Computed values

With r2SCAN, we obtain for RhIr2Al8 in Immm a volume-normalized absorption cross section of a small nanosphere in water (400–700 nm) of 13 μm²/μm³ and a volume-normalized absorption cross section of a small nanosphere in water (700–1350 nm) of 5.8 μm²/μm³.

Calculations on the β-In0.5Ga1.5O3/β-In0.25Ga1.75O3 interface on β-In0.25Ga1.75O3(010) with a dielectric-dependent hybrid+SOC yield an Ec(β-In0.25Ga1.75O3) - Ec(β-In0.5Ga1.5O3) of 0.231 eV, a calculated Eg(β-In0.5Ga1.5O3) of 4.45 eV and a calculated Eg(β-In0.25Ga1.75O3) of 4.75 eV.

With r²SCAN+SOC, we obtain for AlV4S8 in F-43m a spin magnetisation of 0.26 T.

With Boltzmann equation in r²SCAN, we obtain for InAl2N3 in Cmc21 a Wigner coherence term as a fraction of the total lattice thermal conductivity at 300 K (r2SCAN, Boltzmann transport) of 0.00 %, a max/min LTC anisotropy at 300 K (DFT-r2SCAN + BTE) of 1.07, a κ_lat along the lowest-conductivity axis (T = 300 K, BTE, r²SCAN) of 61.09 W/m-K, a r2SCAN Boltzmann-equation mean phonon linewidth relative to frequency at 300 K of 0.40 % and an avg. lattice thermal conductivity (LTC) at 300 K with the r2SCAN meta-GGA of 63.7 W/m-K.

Calculations on VRuRh6Ir in Cmmm with r2SCAN yield an average volume per atom of 13.6 Å³/atom.

With rVV10, we obtain for the neutral Se vacancy (6-fold site) in Sb2Se in P-3m1 (36-atom cell, Se-rich) a formation enthalpy of 1.92 eV.

With r2SCAN, we obtain for W2IrPt in Pmm2 a resistivity–mean free path product along the worst axis of 16.8 ×10⁻¹⁶ Ω m².

With HSE06, we obtain for GaIn3BAs5 in Cm a ΔHf of -0.19 eV atom⁻¹.